CaNiGe3 [I4mm]
functional: r2SCAN
unit-cell volume (10 atoms): 180.5 Å³

CaLaInSn [Amm2]
functional: HSE06
unit-cell volume (Z = 2): 254.1 Å³

InGa3Sb4 [Pm]
functional: PET-MAD-S 1.6 (machine-learned potential)
unit-cell volume: 243.4 Å³
number of formula units Z: 1
volume per atom: 30.42 Å³

NiCuAl2 [P4/mmm]
functional: PBE
unit-cell volume: 50.60 Å³
number of formula units Z: 1

Tl2Cr2GeTe6 [C2/m]
functional: r²SCAN+rVV10
unit-cell volume: 647.7 Å³
number of atoms in the cell: 22

CsSnSb [P63mc]
functional: PET-OMat-S (machine-learned potential)
unit-cell volume: 258.0 Å³
number of atoms in the cell: 6
volume per atom: 43.00 Å³

CaRu2GeP [Fmm2]
functional: PET-MAD-S 1.6 (machine-learned potential)
unit-cell volume (Z = 4): 339.2 Å³
volume per atom: 16.96 Å³

In3AlPAs3 [Pmm2]
functional: PBEsol
unit-cell volume (8 atoms): 207.9 Å³
volume per atom: 25.99 Å³

HfZrO4 (HZO) [I-4m2]
functional: SevenNet-l3i5 (machine-learned potential)
unit-cell volume (12 atoms): 174.2 Å³

Ti2NbO2N3 [Cmc21]
functional: r2SCAN
unit-cell volume (32 atoms): 380.2 Å³

Al2B3As5 [Cm]
functional: PBEsol
unit-cell volume: 339.7 Å³
number of formula units Z: 2

GaNb4S8 [F-43m]
functional: MS2
unit-cell volume (Z = 4): 1003 Å³

Ti3CSe [Cmcm]
functional: r2SCAN
unit-cell volume: 276.0 Å³
number of atoms in the cell: 20

AgZnBSe3 [I-42d]
functional: r²SCAN+rVV10
unit-cell volume: 963.4 Å³
number of atoms in the cell: 48

Au2AgSn [P-6m2]
functional: PET-OMAD-S (machine-learned potential)
unit-cell volume (4 atoms): 84.55 Å³

KMnF4 [Cmc21]
functional: r²SCAN+U
unit-cell volume: 348.7 Å³
number of atoms in the cell: 24
volume per atom: 14.53 Å³